Simulation summary

When rhombohedral CaO$_{12}$P$_{3}$SnTi (R3c) is calculated with r2SCAN+U, the absolute difference between majority- and minority-spin VBM energies is 2.56 eV and the opposite-spin CBM relative to the overall CBM is 0.01 eV.
We ran r2SCAN+rVV10 on orthorhombic C$_{8}$H$_{12}$CoN$_{2}$O$_{4}$S (Pmc2$_{1}$) and found that its absolute difference between majority- and minority-spin VBM energies is 0.61 eV and its opposite-spin CBM relative to the overall CBM is 1.51 eV.
We ran r2SCAN+U on orthorhombic Ce$_{3}$CmV$_{4}$O$_{16}$ (C222) and found that its absolute difference between majority- and minority-spin VBM energies is 3.04 eV and its opposite-spin CBM relative to the overall CBM is 0.18 eV.
We ran r2SCAN+U on monoclinic Cs$_{3}$PuO$_{4}$(OH)$_{2}$·3H$_{2}$O (C2/c) and found that its absolute difference between majority- and minority-spin VBM energies is 0.19 eV and its opposite-spin CBM relative to the overall CBM is 0.09 eV.
We ran r2SCAN+U on monoclinic CsF$_{6}$MoNa$_{2}$ (P2$_{1}$/c) and found that its absolute difference between majority- and minority-spin VBM energies is 3.14 eV and its opposite-spin CBM relative to the overall CBM is 0.10 eV.
When Ba4UPu3O12 (P-1) is calculated with r2SCAN+U, the absolute difference between majority- and minority-spin VBM energies is 2.39 eV and the opposite-spin CBM relative to the overall CBM is 1.10 eV.
We ran r2SCAN+U on monoclinic Br$_{5}$GaU (C2/c) and found that its absolute difference between majority- and minority-spin VBM energies is 0.21 eV and its opposite-spin CBM relative to the overall CBM is 1.02 eV.
We ran DFT-r2SCAN on cubic CrPS (P2$_{1}$3) and found that its absolute difference between majority- and minority-spin VBM energies is 0.06 eV and its opposite-spin CBM relative to the overall CBM is 0.07 eV.
When tetragonal F$_{6}$IrNa$_{2}$ (P4$_{2}$/mnm) is calculated with DFT-r2SCAN, the absolute difference between majority- and minority-spin VBM energies is 0.30 eV and the opposite-spin CBM relative to the overall CBM is 2.68 eV.
We ran r2SCAN+U on rhombohedral Br$_{6}$InNa$_{2}$Pu (R3) and found that its absolute difference between majority- and minority-spin VBM energies is 0.14 eV and its opposite-spin CBM relative to the overall CBM is 1.72 eV.
When InW4Se8 (F-43m) is calculated with DFT-r2SCAN, the absolute difference between majority- and minority-spin VBM energies is 0.09 eV and the opposite-spin CBM relative to the overall CBM is 0.75 eV.
We ran r2SCAN+U on triclinic O$_{13}$V$_{7}$ (P1) and found that its absolute difference between majority- and minority-spin VBM energies is 1.93 eV and its opposite-spin CBM relative to the overall CBM is 0.89 eV.